First-principles data

compound	symmetry	case	functional	remark	result
SrCuSn3	No. 63	-	DFT (r2SCAN)	-	states at Fermi level with spin-orbit coupling 0.32 per eV per atom
TiWNiCu	No. 6	-	DFT (r2SCAN)	-	volume 13.6 Å³/atom
V4ZnAlN2	No. 187	-	rVV10	-	volume 11.9 Å³/atom
α-Ga2O3(0001) contacted by LaTe	-	-	r2SCAN with HSE06 band edges	this method failed its lab check	electron barrier 1.21 eV; hole barrier 3.42 eV
amorphous silicon aluminum scandium oxynitride (Si0.69Al0.18Sc0.13O1.041N0.536)	-	-	a learned potential	-	density 2.815 g/cm³; number density 80.546 atoms/nm³; mean coordination of the cations 4.240
TaB6	P3m1	no spin	DFT (r2SCAN)	-	density 6.75 g/cm³; cohesive energy 6.69 eV/atom; states at Fermi level 0.095 per eV per atom
Hf3TaB4	No. 6	-	DFT (r2SCAN)	-	absorption of a small sphere in water (400 to 700 nm) 12 μm²/μm³; absorption of a small sphere in water (700 to 1350 nm) 7.0 μm²/μm³
KMnPO4	No. 2	-	r2SCAN+U and HSE06	-	electronic permittivity 2.46; ionic permittivity 4.91; refractive index 1.57; birefringence 0.025; reflectance below the gap 0.049; electronic polarisability 8.21 Å³ per formula unit
LaAlSe3	No. 12	-	r2SCAN+rVV10	-	mean Bader charge (La) 1.89 e; mean Bader charge (Al) 2.23 e; mean Bader charge (Se) -1.37 e
wurtzite GaN	No. 186	N monovacancy	hybrid DFT (HSE06)	-	net spin moment (charge +3) 0 μB; net spin moment (charge +1) 0 μB; net spin moment (charge 0) 1 μB
Ba8Ca2Mg	C2/m	(010) surface, ending in Ba8Ca2Mg over Ba8Ca2Mg	DFT (r2SCAN)	-	tensile surface stress averaged over directions 0.1 N/m
a-O-Y (40 at.% Y, balance O)	-	Cl incorporated on the O site, site average	hybrid DFT (HSE06)	this method failed its lab check; a learned potential made the glass; the carrier often lies away from the defect	transition level above valence band (+1/0) 4.59 eV; transition level below conduction band (+1/0) 0.61 eV; transition level above valence band (0/-1) 4.62 eV; transition level below conduction band (0/-1) 0.57 eV; transition level above valence band (+1/-1) 4.61 eV; transition level below conduction band (+1/-1) 0.59 eV
AgRh2F12	No. 2	-	r2SCAN+rVV10	-	rms displacement along one axis at 0 K (Ag) 0.043 Å; rms displacement along one axis at 0 K (Rh) 0.041 Å; rms displacement along one axis at 0 K (F) 0.071 Å
W4Fe	I4/m	-	DFT (PBEsol)	-	magnetic moment 0.44 μB/atom
Zn3TeS2	No. 9	-	DFT (r2SCAN)	signs depend on the cell's orientation	ions' part of the Pockels coefficient (r33) 0.48 pm/V; ions' part of the Pockels coefficient (r11) -0.32 pm/V; ions' part of the Pockels coefficient (r62) 0.23 pm/V; ions' part of the Pockels coefficient (r21) 0.21 pm/V; ions' part of the Pockels coefficient (r42) -0.23 pm/V; ions' part of the Pockels coefficient (r51) -0.20 pm/V
Ge2SiSe6	No. 15	-	r2SCAN+rVV10	-	formation energy -0.32 eV/atom
Ca3MgO4	No. 47	conduction electrons	HSE06 with spin–orbit coupling	-	Seebeck coefficient at 300 K (doping 1e+18 per cm³) -454 μV/K; Seebeck coefficient at 300 K (doping 1e+19 per cm³) -263 μV/K; Seebeck coefficient at 300 K (doping 1e+20 per cm³) -121 μV/K; Seebeck coefficient at 300 K (doping 1e+21 per cm³) -44 μV/K
SrCaMg2F8	I-4	-	DFT (r2SCAN)	-	strongest infrared line 502 cm-1; strongest infrared line's intensity 962 km/mol; total infrared intensity 3044 km/mol; highest polar longitudinal frequency 601 cm-1
KMnScF6	P-31c	-	r2SCAN+U	-	nearest neighbours (Sc–F) 2.02 Å; nearest neighbours (Mn–F) 2.13 Å; nearest neighbours (K–F) 2.68 Å
Y3Zr3RuBi2	No. 189	-	r2SCAN+rVV10	-	field gradient Vzz (Y) -4.87 ×10²¹ V/m²; field gradient's asymmetry (Y) 0.61; field gradient Vzz (Zr) 4.72 ×10²¹ V/m²; field gradient's asymmetry (Zr) 0.47; quadrupole coupling size (Zr) 20.1 MHz; highest NQR line (Zr) 5.79 MHz
Zr3Cu	No. 123	-	DFT (r2SCAN)	-	interband ε2 (0.5 eV) 85; interband ε2 (0.75 eV) 65; interband ε2 (1 eV) 58; interband ε2 (1.25 eV) 44; interband ε2 (1.5 eV) 31; interband ε2 (2 eV) 20
Pd2PtBi4	R-3m	-	DFT (r2SCAN)	-	states at Fermi level with spin-orbit coupling 0.49 per eV per atom
Hf3TiP4	No. 156	-	BLYP	-	calculated band gap 0.00 eV
BaSr2Fe2O6	No. 139	-	r2SCAN+U	-	bulk modulus 116 GPa